Simulation summary

DFT (PBEsol) predicts that Al4GaN5 [Immm] (-3.6% biaxial strain in the (001) plane, other dimensions held) has a theoretical direct gap Eg,dir of 3.311 eV.

HSE06+D3 gives LaFClI [R3m] ((0001) biaxial strain, ε = +1.5%) a theoretical direct gap Eg,dir of 4.362 eV, an E_strain of 4.463 meV per atom and an average of the two in-plane principal stresses (tension taken as positive) of 1.709 GPa.

r²SCANh predicts that PdBaO3 [P63mc] (same cell size and shape as CaPdO3) has a theoretical direct gap Eg,dir of 3.136 eV.

DFT (PBEsol) predicts that Cd2AuAg3O8 [P-1] ((010) biaxial strain, ε = -1.2%) has a theoretical direct gap Eg,dir of 0.966 eV.

HSE03 gives Mo2PbTl2O8 [R-3m] a theoretical direct gap Eg,dir of 4.105 eV.

DD-r²SCANH gives Bi4Sb2S3 [P-3m1] ((0001) biaxial strain, ε = +0.75%) a theoretical direct gap Eg,dir of 0.844 eV.

DSH predicts that YOBr [R-3m] (on the lattice of YOCl) has a theoretical direct gap Eg,dir of 6.556 eV.

HSE06 hybrid DFT gives ZnHg3Te4 [R3m] (on the lattice of ZnCd3Te4) a theoretical direct gap Eg,dir of 0.276 eV.